First-principles data

| Crystal | Space group | Method | Remark | Result |
|---|---|---|---|---|
| S6 Sb1 Tl3 Y2 | C2/m, monoclinic | r²SCAN+rVV10 | - | volume of the unit cell 616.8 Å³; number of atoms in the cell 24 |
| double perovskite Ba2ZnMoO6 | - | r2SCAN meta-GGA | - | volume of the unit cell (40 atoms) 533.6 Å³ |
| Cl2 F4 Sc1 V1 | P1, triclinic | r²SCAN+U | - | volume of the unit cell 129.8 Å³; number of formula units Z 1 |
| TeBr2 | P42/mnm | r²SCAN+D3(BJ) | - | volume of the unit cell (6 atoms) 253.9 Å³ |
| Cu2BeSnTe4 | I-4 | r²SCAN+rVV10 | - | volume of the unit cell (Z = 2) 426.4 Å³ |
| Co1 Ru3 | P-6m2, hexagonal | r2SCAN meta-GGA | - | volume of the unit cell 51.76 Å³; number of formula units Z 1 |
| C1 Ga2 | P63/mmc, hexagonal | TM | - | volume of the unit cell 80.63 Å³; number of atoms in the cell 6 |
| TaTiC2 | P4/mmm | DFT (PBE) | - | volume of the unit cell 43.03 Å³; number of atoms in the cell 4; volume per atom 10.76 Å³ |
| B2 Be1 Si1 Th2 | Imm2, orthorhombic | r2SCAN meta-GGA | - | volume of the unit cell (Z = 2) 196.8 Å³; volume per atom 16.40 Å³ |
| Ga8 S1 Se3 Te4 | P3m1, trigonal | PBE+D3(BJ) | - | volume of the unit cell (16 atoms) 429.3 Å³ |
| Ag2 Au1 Ba3 | Cmmm, orthorhombic | r2SCAN meta-GGA | - | volume of the unit cell (Z = 4) 795.8 Å³; volume per atom 33.16 Å³ |
| Ga3BP4 | P-4m2 | GFN1-xTB (tight binding) | - | volume of the unit cell 158.3 Å³; number of atoms in the cell 8 |
| F4 Na1 Tl3 | R-3m, rhombohedral | DFT (PBE) | - | volume of the unit cell (hexagonal axes) 485.5 Å³; number of formula units Z 3 |
| Lu1 Mo2 Si2 | I4/mmm, tetragonal | HSEsol | - | volume of the unit cell 166.8 Å³; number of atoms in the cell 10; volume per atom 16.68 Å³ |
| Cd2 Se3 Te2 Zn3 | R3m, rhombohedral | Stillinger-Weber (force field) | - | volume of the unit cell (hexagonal axes, 30 atoms) 804.0 Å³ |
| S2 Se1 Te3 Zn6 | Cm, monoclinic | OFR2 | - | volume of the unit cell (Z = 2) 571.1 Å³ |
| Ge1 Ir1 | Pnma, orthorhombic | LAK | - | volume of the unit cell (Z = 4) 129.2 Å³; volume per atom 16.15 Å³ |
| S1 Te1 Zn2 | P3m1, trigonal | HISS | - | volume of the unit cell (12 atoms) 286.6 Å³ |
| Al1 B1 P2 | P3m1, trigonal | RPBE | - | volume of the unit cell (4 atoms) 65.73 Å³ |
| As1 Np1 Te1 | P4/nmm, tetragonal | PET-OMat-S (machine-learned potential) | - | volume of the unit cell 152.0 Å³; number of formula units Z 2 |
| Zn2(NH2)N | C2 | r2SCAN meta-GGA | - | volume of the unit cell 129.1 Å³; number of formula units Z 2 |
| Bi2 Ca1 O6 Sr1 | R3, rhombohedral | r2SCAN meta-GGA | doubtful: this method may have relaxed the cell to another structure than the given one | volume of the unit cell (hexagonal axes) 464.3 Å³; number of formula units Z 3; volume per atom 15.48 Å³ |
| Pt2SnSi2 | P63/mmc | DFT-LDA | - | volume of the unit cell (10 atoms) 171.6 Å³ |
| YTlSeTe | P-6m2 | r2SCAN meta-GGA | - | volume of the unit cell (8 atoms) 255.5 Å³ |
| H2 O4 S1 | C2/c, monoclinic | PET-OMAD-S+D3(BJ) (machine-learned potential) | - | volume of the unit cell 298.1 Å³; number of formula units Z 4; volume per atom 10.65 Å³ |
| Ag1 In1 Ni2 Sb1 | P3m1, trigonal | r²SCAN+rVV10 | - | volume of the unit cell 83.80 Å³; number of formula units Z 1 |
| Ba2 Hf1 Nb1 O6 | P4/mmm, tetragonal | r2SCAN meta-GGA | - | volume of the unit cell (10 atoms) 141.9 Å³; volume per atom 14.19 Å³ |
| Al2 Ca1 Mg1 N6 Si2 | Pc, monoclinic | r2SCAN meta-GGA | - | volume of the unit cell 267.6 Å³; number of atoms in the cell 24 |
| Ir1 N1 | F-43m, cubic | PET-OMat-S (machine-learned potential) | - | volume of the unit cell 100.0 Å³; number of atoms in the cell 8 |
| Al1 Hf2 Zn1 | Pmmm, orthorhombic | HSE12 | - | volume of the unit cell 74.03 Å³; number of formula units Z 1 |
| F6 Mg1 Zr1 | Fm-3m, cubic | r2SCAN meta-GGA | - | volume of the unit cell 505.9 Å³; number of atoms in the cell 32; volume per atom 15.81 Å³ |
| Ca1 N2 Si1 | Pna21, orthorhombic | r²SCAN+rVV10 | - | volume of the unit cell (Z = 4) 196.5 Å³ |